DFT results

## Sr2Sb2O5 in Pnma
r2SCAN results
isochoric specific heat at 298 K: 0.375 J/(g K)

## film of Hf3Ge(100) [P42/n] on Au(100) [Fm-3m]
r2SCAN+rVV10 results
work of separation: 3.84 J/m²
shortest distance across: 2.58 Å
contact potential: -1.51 eV

## Ag3 Cu1 La2 in Pmm2, no. 25
r2SCAN results
bulk modulus: 63 GPa

## Mg2 N3 Nb1 in P21/c, no. 14
HSE06 results
calculated least direct gap: 2.22 eV